When the 99Ru Mössbauer parameters of IrRu5V2 (Amm2, no. 38) is calculated with DFT (r2SCAN), the mean isomer shift against Ru metal is 0.05 mm/s.
We ran DFT (r2SCAN) on the 99Ru Mössbauer parameters of B2Hf2Ru5Si (P4/mbm, no. 127) and found that its mean isomer shift against Ru metal is -0.24 mm/s.